Calculated properties

With DFT-r2SCAN, we obtain for Al2Ga2MgZnO8 (space group Imm2) a cell volume (28 atoms) of 276.7 Å³.
With r2SCAN+U, we obtain for V2CePbO8 (space group No. 82) a cell volume of 310.6 Å³, a number of formula units Z of 2 and a volume per atom of 12.94 Å³.
With HISS, we obtain for Pb7SnRu (space group No. 174) a cell volume (9 atoms) of 247.8 Å³ and a volume per atom of 27.53 Å³.
With DFT-r2SCAN, we obtain for WSr3N3 (space group No. 176) a cell volume (Z = 2) of 291.6 Å³.
With PET-OMat-S (machine-learned potential), we obtain for NiCu3 (space group No. 139) a cell volume (8 atoms) of 91.80 Å³.
With DFT-r2SCAN, we obtain for Cr3MoHf2 (space group No. 166) a cell volume (hexagonal axes) of 286.2 Å³ and a number of formula units Z of 3.
Calculations on AlGaSb2 (space group No. 115) with DFT-r2SCAN yield a cell volume (4 atoms) of 116.6 Å³ and a volume per atom of 29.16 Å³.
With PET-OMAD-S (machine-learned potential), we obtain for Ag3In (space group P-6m2) a cell volume (4 atoms) of 72.62 Å³.
Calculations on VTiC2 (space group No. 166) with DFT-PBE yield a cell volume (hexagonal axes, Z = 3) of 114.9 Å³ and a volume per atom of 9.577 Å³.
With PET-OMat-S (machine-learned potential), we obtain for MnFe3Pt5Ni7 (space group P2) a cell volume (Z = 1) of 204.9 Å³.
With PET-OMAD-S+D3(BJ) (machine-learned potential), we obtain for Hf3Si3N8 (space group No. 5) a cell volume of 316.6 Å³ and a number of formula units Z of 2.
Calculations on Cd2SSe (space group P3m1) with RPBE yield a cell volume of 116.2 Å³ and a number of formula units Z of 1.
Calculations on GaScO3 (space group No. 8) with MACE-MPA-0+D3(BJ) (machine-learned potential) yield a cell volume of 228.2 Å³ and a number of atoms in the cell of 20.
With DFT-HSE06, we obtain for BiO2 (space group C2/c) a cell volume of 357.8 Å³, a number of atoms in the cell of 24 and a volume per atom of 14.91 Å³.
Calculations on AgCs3F4 (space group No. 71) with DFT (LDA) yield a cell volume of 349.7 Å³ and a number of formula units Z of 2.
With r2SCAN+rVV10, we obtain for UNBr (space group P4/nmm) a cell volume (Z = 2) of 119.7 Å³.
With r2SCAN+SOC, we obtain for BiCu2LiS4 (space group No. 121) a cell volume of 334.3 Å³ and a number of atoms in the cell of 16.
With DFT-HSE06, we obtain for Ni2RhTa (space group No. 123) a cell volume of 51.09 Å³, a number of formula units Z of 1 and a volume per atom of 12.77 Å³.
With DFT-HSE06, we obtain for CsNaMnCl4Br2 (space group I-4m2) a cell volume of 535.8 Å³, a number of atoms in the cell of 18 and a volume per atom of 29.77 Å³.
With r2SCAN+rVV10, we obtain for PuGaIn2I6 (space group No. 146) a cell volume (hexagonal axes, 30 atoms) of 1293 Å³ and a volume per atom of 43.09 Å³.
With vdW-DF3-opt2, we obtain for Bi3GaSe6 (space group R3m) a cell volume (hexagonal axes, 30 atoms) of 808.4 Å³.
Calculations on Nb4HfSe7Te3 (space group No. 156) with rev-vdW-DF2 yield a cell volume (15 atoms) of 354.3 Å³ and a volume per atom of 23.62 Å³.
With DFT-HSE06, we obtain for GeCl (space group No. 166) a cell volume (hexagonal axes) of 371.9 Å³ and a number of atoms in the cell of 12.
With r2SCAN+rVV10, we obtain for C4Br4S3 (space group No. 2) a cell volume (22 atoms) of 493.4 Å³.
Calculations on AcCCl (space group No. 12) with r2SCAN+rVV10 yield a cell volume of 298.1 Å³, a number of atoms in the cell of 12 and a volume per atom of 24.84 Å³.
With PET-MAD-S 1.6 (machine-learned potential), we obtain for Ga2In3AsSb4 (space group No. 160) a cell volume (hexagonal axes) of 936.5 Å³ and a number of formula units Z of 3.
With DFT-r2SCAN, we obtain for MoMgRa2O6 (space group No. 225) a cell volume (Z = 4) of 556.4 Å³ and a volume per atom of 13.91 Å³.
Calculations on rock-salt HfC (space group Fm-3m) with DFT-PBE yield a cell volume of 99.85 Å³, a number of atoms in the cell of 8 and a volume per atom of 12.48 Å³.
With DFT-PBE, we obtain for Cu2HgCa3O6 (space group No. 10) a cell volume of 157.9 Å³ and a number of atoms in the cell of 12.
Calculations on Y4O4S3 (space group No. 8) with DFT-HSE06 yield a cell volume of 372.9 Å³ and a number of atoms in the cell of 22.
With DFT-r2SCAN, we obtain for LuNbN2 (space group P63/mmc) a cell volume of 93.16 Å³ and a number of atoms in the cell of 8.
Calculations on L12 SnPt3 (space group No. 221) with SevenNet-0 (machine-learned potential) yield a cell volume of 67.10 Å³ and a number of formula units Z of 1.